DFT results

Au1 N1 Sc3 [#221] | r2SCAN | magnetic moment: 0.15 μ_B/atom
Pt<sub>3</sub>Au<sub>5</sub> [Cmmm] | r2SCAN | Re ε<sub>r</sub> at 633 nm wavelength: -8.8 | ε″(633 nm): 17
Ag2 Cl6 Ir1 Rb1 [#148] | r²SCAN+rVV10 | Bader partial charge averaged over Rb sites: 0.88 e | Bader partial charge averaged over Ag sites: 0.59 e | Bader partial charge averaged over Ir sites: 1.07 e | Bader partial charge averaged over Cl sites: -0.52 e
MgGeSiO5 [C2/c] | HSE06 | calculated smallest direct gap: 6.00 eV | calculated energy gap including spin-orbit interaction: 5.64 eV
Al<sub>2</sub>CrO<sub>5</sub> [C2/c], evaluated at temperature T = 300 K | r²SCAN+U | heat-carrier mean free path (median): 46 nm | median group velocity of heat-carrying phonons: 5.1 km/s | median heat-carrier lifetime: 7.5 ps
KGeON [Pca2<sub>1</sub>] | HSE06 | calculated band-gap energy: 4.47 eV
Cu<sub>2</sub>GaSe<sub>3</sub> [Imm2] | r2SCAN | volume: 21.3 A^3/atom
KAl3Si3O10(OH)2 [Cc] | r2SCAN | electric field gradient (EFG) V<sub>zz</sub> at potassium nuclei: 0.30 ×10²¹ V/m² | K-site field-gradient asymmetry parameter: 0.57 | magnitude of the K quadrupole coupling constant: 0.439 MHz | frequency of the uppermost K NQR line: 0.231 MHz
LaYSeS [R3m] | PBEsol | bulk elastic modulus: 87 GPa
Ba<sub>2</sub>ZnSbN [P2<sub>1</sub>/m] | r²SCAN+rVV10 | energy above hull (E<sub>hull</sub>): 0.0 meV atom⁻¹ | energy of cohesion: 3.67 eV per atom | ρ: 5.59 g/cc | energy of formation including the spin-orbit interaction: -0.927 eV per atom
orthorhombic Cu<sub>2</sub>GeSe<sub>3</sub>, isolated As solute atom | r2SCAN (remark: it replaces Se; with a chemical potential of -0.48 eV for the replaced atom) | impurity solution energy relative to its pure element: -0.13 eV
Zn2PN3 [Cmc21], +2% uniaxial strain along [100] | r2SCAN | lowest zone-centre optic mode frequency (negative when imaginary): 130.2 cm^-1 | average electronic part of the relative permittivity: 5.035 | static refractive index n(0) averaged over directions: 2.244
Au<sub>2</sub>Zn<sub>3</sub> [P-3m1], (02-21) surface | r²SCAN+rVV10 | E<sub>surf</sub>: 1.14 J/m2
BaLa2ZrO6 [R3] | SevenNet-l3i5 (machine-learned potential) | formation energy: -3.25 eV per atom
R-phase BiFeO<sub>3</sub> | PBEsol+U | frequency ω of the strongest infrared-active mode: 258 cm^-1 | integrated molar absorption coefficient of the strongest IR band: 2067 km/mol | infrared intensity sum: 6228 km/mol | highest polar LO phonon frequency: 575 cm^-1
NbCuAl [P6<sub>3</sub>/mmc] | PBEsol | DOS within ~0.2 eV of E<sub>F</sub>: 0.415 states/eV per atom | Voigt–Reuss–Hill shear modulus: 96.20 GPa | VRH Young's modulus: 241.0 GPa | single-crystal elastic constant C11: 287.5 GPa | single-crystal elastic constant C12: 103.0 GPa | single-crystal elastic constant C13: 105.1 GPa
SnPtS<sub>4</sub> [P3m1], -3% biaxial strain parallel to (0001) | GW (G0W0@PBEsol) | calculated band-gap energy: 1.44 eV
ordered PbHf<sub>0.8</sub>Zr<sub>0.2</sub>O<sub>3</sub> [R3m] | r2SCAN | electronic dielectric permittivity ε<sub>el</sub> (r2SCAN meta-GGA): 5.33
RbLiO [Pnma] | r2SCAN | energy above hull (E<sub>hull</sub>): 0.0 meV atom⁻¹ | energy of cohesion: 3.24 eV per atom | ρ: 3.56 g/cc
LaRhSn [Pnma] | r2SCAN | electric field gradient (EFG) V<sub>zz</sub> at lanthanum nuclei: 10.5 ×10²¹ V/m² | La-site field-gradient asymmetry parameter: 0.09 | magnitude of the La quadrupole coupling constant: 52.3 MHz | frequency of the uppermost La NQR line: 11.2 MHz | electric field gradient (EFG) V<sub>zz</sub> at rhodium nuclei: 16.0 ×10²¹ V/m² | Rh-site field-gradient asymmetry parameter: 0.07
2H-MoS<sub>2</sub>, Vac<sub>S</sub>-Vac<sub>Mo</sub> | HSE06 (remark: a lower state of v_Mo–v_S(-1) may be missing) | association energy for Vac<sub>Mo</sub> (q = -1) + Vac<sub>S</sub> (q = 0) ⇌ (Vac<sub>Mo</sub>–Vac<sub>S</sub>) (q = -1) (> 0 is attractive): 2.24 eV
L12 YPt<sub>3</sub> [Pm-3m] | PBEsol+SOC | energy below which phonons contribute half of the electrical resistivity at 77 K: 12 meV
Zn<sub>3</sub>Ga<sub>2</sub>Al<sub>3</sub> [Immm] | r2SCAN | formation energy: 0.07 eV per atom
6H-Ba<sub>4</sub>Ta<sub>2</sub>O<sub>9</sub> [P6<sub>3</sub>/m], point defect Ti<sub>Ta</sub>, defect formation energy minimized over growth conditions | r²SCAN with HSE06 band edges | E<sub>form</sub> at the VBM (q = +1): -0.05 eV | E<sub>form</sub> at the VBM (q = 0): 1.29 eV | E<sub>form</sub> at the VBM (q = -1): 2.83 eV